Computed values

We ran r2SCAN+rVV10 on AuSn (10-10)/silicon diselenide (110) and found that its shortest interatomic distance across the interface is 3.54 Å and its potential step due to the interface dipole is 0.311 eV.
When CoPt (001)/Cu$_{2}$CdSnTe$_{4}$ (001) is calculated with r2SCAN+rVV10, the shortest interatomic distance across the interface is 2.48 Å and the potential step due to the interface dipole is -0.27 eV.
We ran r2SCAN+rVV10 on Ta$_{3}$B$_{2}$ (100)/cadmium telluride (110) and found that its shortest interatomic distance across the interface is 2.57 Å and its potential step due to the interface dipole is -0.25 eV.
When TiW (111) [bcc (111)]/gallium germanium telluride (0001) is calculated with r2SCAN+rVV10, the shortest interatomic distance across the interface is 2.66 Å and the potential step due to the interface dipole is -1.16 eV.
When HfSiS (001)/germanium (100) is calculated with r2SCAN+rVV10, the shortest interatomic distance across the interface is 2.56 Å and the potential step due to the interface dipole is 0.32 eV.
We ran r2SCAN+rVV10 on boron phosphide (100)/lutetium oxide (100) and found that its shortest interatomic distance across the interface is 1.37 Å and its potential step due to the interface dipole is 3.10 eV.
We ran r2SCAN+rVV10 on P63/mmc Mg(0001) on R-3c Fe2O3(01-12), fit 3 and found that its shortest interatomic distance across the interface is 1.95 Å and its potential step due to the interface dipole is -0.806 eV.
When molybdenum disilicide (001)/Si$_{2}$CN$_{4}$ (100) is calculated with r2SCAN+rVV10, the shortest interatomic distance across the interface is 1.74 Å and the potential step due to the interface dipole is -0.30 eV.
We ran r2SCAN+rVV10 on titanium disilicide (010) (Cmcm)/magnesium ditelluride (100) and found that its shortest interatomic distance across the interface is 2.61 Å and its potential step due to the interface dipole is -0.18 eV.
When P63/mmc AuSn(10-10) on P63/mmc CaIn2P2(0001) is calculated with r2SCAN+rVV10, the shortest interatomic distance across the interface is 2.74 Å and the potential step due to the interface dipole is -0.270 eV.
We ran r2SCAN+rVV10 on discandium carbide (0001)/strontium (0001) and found that its shortest interatomic distance across the interface is 3.48 Å and its ΔΦ (Sc$_{2}$C relative to Sr) is 1.58 eV.
When P4/mmm TiAl(110) on F-43m CuI(110) is calculated with r2SCAN+rVV10, the shortest interatomic distance across the interface is 2.53 Å and the potential step due to the interface dipole is -0.413 eV.
We ran r2SCAN+rVV10 on Fm-3m YSe(100) on P-4m2 InGaSb2(001) [zincblende (100)] and found that its shortest interatomic distance across the interface is 2.96 Å and its potential step due to the interface dipole is -1.12 eV.
We ran r2SCAN+rVV10 on P41212 SiO2(101) on Pbcm PbO(100) and found that its shortest interatomic distance across the interface is 2.32 Å.
We ran r2SCAN+rVV10 on molybdenum diboride (10-14)/SrZn$_{2}$As$_{2}$ (10-11) and found that its shortest interatomic distance across the interface is 2.14 Å and its potential step due to the interface dipole is 1.24 eV.
When titanium carbide (100)/indium phosphide (100) is calculated with r2SCAN+rVV10, the shortest interatomic distance across the interface is 1.77 Å and the potential step due to the interface dipole is -0.73 eV.
When Gd$_{2}$BiO$_{2}$ (001)/sodium chloride (100), fit 2 is calculated with r2SCAN+rVV10, the shortest interatomic distance across the interface is 3.55 Å and the potential step due to the interface dipole is 0.139 eV.
When titanium nitride (100)/cadmium fluoride (110), fit 2 is calculated with r2SCAN+rVV10, the shortest interatomic distance across the interface is 2.00 Å and the potential step due to the interface dipole is -0.920 eV.
We ran r2SCAN+rVV10 on NbRu (101)/aluminum phosphide (110) and found that its shortest interatomic distance across the interface is 2.43 Å and its potential step due to the interface dipole is 0.17 eV.
We ran r2SCAN+rVV10 on Pa-3 PdAs2(100) on Fm-3m CaSe(100) and found that its shortest interatomic distance across the interface is 3.01 Å and its potential step due to the interface dipole is 0.720 eV.
We ran r2SCAN+rVV10 on P-6m2 NbN(10-10) on R-3m LaCuO2(01-12), fit 2 and found that its shortest interatomic distance across the interface is 1.87 Å and its potential step due to the interface dipole is 1.03 eV.
We ran r2SCAN+rVV10 on Sb$_{2}$Te (0001)/rhombohedral germanium telluride (11-20) and found that its shortest interatomic distance across the interface is 3.21 Å and its potential step due to the interface dipole is -0.17 eV.
We ran r2SCAN+rVV10 on I4/mcm Ta2B(001) on Pnma LaYO3(100) and found that its shortest interatomic distance across the interface is 2.01 Å and its potential step due to the interface dipole is 2.65 eV.
When trigonal silica (01-11)/titanium trisulfide (001) is calculated with r2SCAN+rVV10, the shortest interatomic distance across the interface is 2.28 Å.
We ran r2SCAN+rVV10 on tungsten disilicide (110)/BaCu$_{2}$S$_{2}$ (001) and found that its shortest interatomic distance across the interface is 2.23 Å and its potential step due to the interface dipole is -0.65 eV.
When YMg (100)/Cu$_{2}$CdGeTe$_{4}$ (001) is calculated with r2SCAN+rVV10, the shortest interatomic distance across the interface is 2.78 Å and the potential step due to the interface dipole is -1.79 eV.
We ran r2SCAN+rVV10 on platinum manganese (001)/zinc gallium selenide (001), fit 2 and found that its shortest interatomic distance across the interface is 2.42 Å.
When P63/mmc Ti2InN(0001) on P63/mmc SrIn2P2(0001) is calculated with r2SCAN+rVV10, the shortest interatomic distance across the interface is 2.80 Å and the potential step due to the interface dipole is 0.315 eV.
When SRO (100)/strontium cyanamide (01-12) is calculated with r2SCAN+rVV10, the shortest interatomic distance across the interface is 2.09 Å and the potential step due to the interface dipole is 1.96 eV.
When silver (100)/Ba$_{2}$ZnO$_{3}$ (001) is calculated with r2SCAN+rVV10, the shortest interatomic distance across the interface is 2.43 Å and the potential step due to the interface dipole is 1.78 eV.
When tetragonal molybdenum dioxide (101)/rhombohedral germanium telluride (11-20) is calculated with r2SCAN+rVV10, the shortest interatomic distance across the interface is 1.93 Å.
We ran r2SCAN+rVV10 on Ta$_{2}$GaC (0001)/barium telluride (100) and found that its shortest interatomic distance across the interface is 2.85 Å and its potential step due to the interface dipole is 2.51 eV.